Computed values

Calculations on chalcopyrite SnMgAs2 with Boltzmann equation in r2SCAN yield a r2SCAN BTE coherent share of κ_lat at 300 K of 0.86 %, a r2SCAN Boltzmann-transport lattice thermal conductivity anisotropy (highest/lowest direction) at 300 K of 1.05, a lattice thermal conductivity along the least conductive direction at 300 K (BTE, r2SCAN) of 13.69 W/m-K, a mean ratio of phonon line width to phonon frequency at 300 K (DFT-BTE, r2SCAN) of 0.70 % and an isotropic average of the lattice thermal conductivity tensor at 300 K (Boltzmann transport, r2SCAN meta-GGA) of 13.92 W/m-K.
Calculations on HoHBr2 (P63/mmc) with Boltzmann equation in r2SCAN+rVV10 yield a r2SCAN BTE coherent share of κ_lat at 300 K of 0.00 %, a r2SCAN Boltzmann-transport lattice thermal conductivity anisotropy (highest/lowest direction) at 300 K of 13.55, a lattice thermal conductivity along the least conductive direction at 300 K (dispersion-corrected r2SCAN) of 1.04 W/m-K, a mode-averaged phonon linewidth normalized by frequency at 300 K in r2SCAN with van der Waals corrections of 0.8 % and an isotropic average of the lattice thermal conductivity tensor at 300 K (Boltzmann transport, r2SCAN meta-GGA) of 9.70 W/m-K.
Calculations on AlGaAg2S4 (I-4) with Boltzmann equation in r2SCAN yield a r2SCAN BTE coherent share of κ_lat at 300 K of 12.89 %, a r2SCAN Boltzmann-transport lattice thermal conductivity anisotropy (highest/lowest direction) at 300 K of 1.25, a lattice thermal conductivity along the least conductive direction at 300 K (BTE, r2SCAN) of 0.83 W/m-K, a mean ratio of phonon line width to phonon frequency at 300 K (DFT-BTE, r2SCAN) of 3.81 % and an isotropic average of the lattice thermal conductivity tensor at 300 K (Boltzmann transport, r2SCAN meta-GGA) of 0.97 W/m-K.
Calculations on alpha-Al2O3 (R-3c) with Boltzmann equation in r2SCAN yield a r2SCAN BTE coherent share of κ_lat at 300 K of 1.71 %, a r2SCAN Boltzmann-transport lattice thermal conductivity anisotropy (highest/lowest direction) at 300 K of 1.10, a lattice thermal conductivity along the least conductive direction at 300 K (BTE, r2SCAN) of 34.67 W/m-K, a mean ratio of phonon line width to phonon frequency at 300 K (DFT-BTE, r2SCAN) of 0.73 % and an isotropic average of the lattice thermal conductivity tensor at 300 K (Boltzmann transport, r2SCAN meta-GGA) of 35.85 W/m-K. Measurements on Al2O3 (R-3c) find a thermal conductivity of 30 W/(m K) (sapphire (α), 300 K).